Calculated properties

formula; symmetry; case; theory; longitudinal modulus, as AMSET was given it [GPa]
ordered GeSe0.5S0.5; P21/m; -; strained cells' stresses (r2SCAN+rVV10); 59
KNaGa2BiSb7; Pmn21; temperature: 600, bands: hse06, carriers: electrons, doping: 19; strained cells' stresses (r2SCAN+rVV10); 48
Zn3TeSe2; Cc; -; strained cells' stresses (r2SCAN+rVV10); 99
Rb2Te3; Pnma; -; strained cells' stresses (r2SCAN+rVV10); 27
ZnHfN2; P3m1; -; strained cells' stresses (r2SCAN); 325
ordered Mg0.25Cd0.5Zn0.25As; P21; temperature: 600, bands: hse06, carriers: electrons, doping: 19; strained cells' stresses (r2SCAN); 99
chalcopyrite ZnSnAs2; I-42d; -; strained cells' stresses (r2SCAN+rVV10); 112
Ga8O5(BO4)(BO3)3; Cm; -; strained cells' stresses (r2SCAN); 239
corundum-type diindium trisulfide; -; -; strained cells' stresses (r2SCAN+rVV10); 124
AgGaSeS; Cc; -; strained cells' stresses (r2SCAN); 86